First-principles data

Co2AlSi (P4/mmm), (110) surface, 15.2 Å film
functional: DFT-r2SCAN
vacuum work function: 4.95 eV

Fe10YGe2 (Immm, no. 71), double counting: fixed, kelvin: 1200
functional: PBEsol+DMFT at 1200 K with a fixed double counting
proportion of states on the magnetic ions at the poorer edge of the DMFT band gap, defined as 0 if the gap is absent or set by a broad band: 0.00 %

CaPtSn (P-62m)
functional: DFT-r2SCAN
Im ε_inter at ħω = 3 eV: 12
Im ε_inter at ħω = 5 eV: 6.7

IrLi3O4 (Cmmm, no. 65)
functional: SevenNet-l3i5 (machine-learned potential)
remark: not the ground state
wavenumber of the lowest-lying optical phonon at the Brillouin zone centre (negative if imaginary): 98.07 cm⁻¹

Sc2N3 (P-3m1, no. 164), on the lattice of U2N3
functional: OFR2
calculated electronic band gap: 0.00 eV

a-Si42.86N57.14, F(N) center, mean over sites
functional: DFT-HSE06
remark: this method missed its lab check in oxides; a learned potential made the glass; only 2 of 6 sites gave a value
vertical CTL (+1 → 0) vs. VBM: 2.32 eV
energy separation from the vertical +1 → 0 level up to the conduction band edge: 1.86 eV

SrMgF4 (Cmcm)
functional: DFT-r2SCAN
remark: has imaginary modes; without LO-TO splitting
maximum zone-center phonon frequency (no LO-TO splitting): 610 cm⁻¹

WMoS4 (Cmm2), F on S's site, site 4e at 0 0.12 0.33, in the growth that favours it most
functional: r²SCAN+rVV10 with HSE06 band edges
E_form (EF at midgap): 1.42 eV